Computed values

Calculations on C8H24Cl2AgN4O8 (P-1) with HSE06+D3(BJ) (remark: doubtful: it includes the strain energy of another functional's geometry) yield an enthalpy of formation of -0.17 eV/atom.
Calculations on Cd1 S4 Zn3 (I-42m) (temperature: 300) with Boltzmann equation in r2SCAN yield an average κ<sub>L</sub> (r2SCAN, 300 K) of 14.0 W/(m K), a r2SCAN BTE phonon thermal conductivity κ<sub>ph</sub> in the direction of poorest heat conduction at 300 K of 13.25 W/(m K), a max/min LTC anisotropy at 300 K (DFT-r2SCAN + BTE) of 1.09, a mean relative phonon linewidth at 300 K (BTE, r2SCAN) of 1.49 % and a Wigner coherence term as a fraction of the total lattice thermal conductivity at 300 K (r2SCAN, Boltzmann transport) of 0.92 %.